First-principles data

At the r2SCAN0 level, AsBa2KO12Rb2W2 (space group P-1) shows a cell volume V of 818.8 Å³ and a number of atoms in the cell of 40.

According to r2SCAN+U+rVV10, CdCl6Rb2V (space group Fm-3m) has a cell volume V of 1044 Å³, a number of atoms in the cell of 40 and a volume per atom of 26.11 Å³.

According to PET-MAD-S 1.6 (machine-learned potential), MgO6Ra2Se (space group Fm-3m) has a cell volume V (Z = 4) of 525.9 Å³ and a volume per atom of 13.15 Å³.

At the optB86b-vdW level, K2Mn(SO4)2·2H2O (space group P-1) shows a cell volume V (Z = 2) of 447.3 Å³ and a volume per atom of 11.77 Å³.

According to AM05, As6GaIn5 (space group Cm) has a cell volume V (Z = 2) of 666.2 Å³.

At the r2SCAN meta-GGA level, orthorhombic AlKO2 shows a cell volume V (64 atoms) of 912.3 Å³ and a volume per atom of 14.25 Å³.

According to r2SCAN meta-GGA, AlB2-type CaGa2 has a cell volume V (Z = 1) of 68.46 Å³.

At the r2SCAN meta-GGA level, Al2Ba2H11Na (space group I4/mmm) shows a cell volume V (Z = 2) of 443.5 Å³.

At the MACE-MPA-0 (machine-learned potential) level, Al3As2InPSb (space group Pmm2) shows a cell volume V of 203.7 Å³, a number of atoms in the cell of 8 and a volume per atom of 25.46 Å³.

According to r2SCAN+U, CrO (space group P4_2/mmc) has a cell volume V (4 atoms) of 47.00 Å³.

According to r2SCAN meta-GGA, A15 Cr3Si has a cell volume V (Z = 2) of 91.68 Å³ and a volume per atom of 11.46 Å³.

According to r2SCAN meta-GGA, Ga3Y (space group Pm-3m) has a cell volume V (4 atoms) of 76.62 Å³.

According to r2SCAN meta-GGA, EuLu2O4 (space group Pnma) has a cell volume V (Z = 4) of 385.0 Å³ and a volume per atom of 13.75 Å³.

At the DFT (PBEsol) level, MoIn (space group P21/m) shows a cell volume V of 72.97 Å³, a number of formula units Z of 2 and a volume per atom of 18.24 Å³.

At the PET-OMat-S (machine-learned potential) level, CoW2 (space group Fm-3m) shows a cell volume V of 191.2 Å³ and a number of atoms in the cell of 12.

According to MACE-MPA-0 (machine-learned potential), AlHf2Zr (space group P4/mmm) has a cell volume V (4 atoms) of 82.25 Å³ and a volume per atom of 20.56 Å³.

According to DFT (PBEsol), NbO4Sc (space group Pnc2) has a cell volume V of 138.8 Å³, a number of formula units Z of 2 and a volume per atom of 11.56 Å³.

According to DFT-LDA, C3Ge4Sn3 (space group Cm) has a cell volume V (20 atoms) of 339.6 Å³.

At the r2SCAN+SOC level, BiLiRb2 (space group Cmcm) shows a cell volume V of 665.7 Å³, a number of atoms in the cell of 16 and a volume per atom of 41.60 Å³.

At the DFT (PBE) level, ordered Hf0.5Ti0.5Si2 (space group P2/c) shows a cell volume V of 182.9 Å³ and a number of atoms in the cell of 12.

According to DFT (PBEsol), HfNi6Sb (space group P4/mmm) has a cell volume V (Z = 1) of 99.42 Å³ and a volume per atom of 12.43 Å³.

According to r2SCAN+rVV10, PdScAlTe5 (space group P-3m1) has a cell volume V (80 atoms) of 2275 Å³.

According to DFT (PBEsol), ClF2Na (space group R-3m) has a cell volume V (hexagonal axes) of 187.9 Å³ and a number of formula units Z of 3.

At the r2SCAN meta-GGA level, Al2CuRh (space group Cmme) shows a cell volume V (Z = 4) of 210.7 Å³.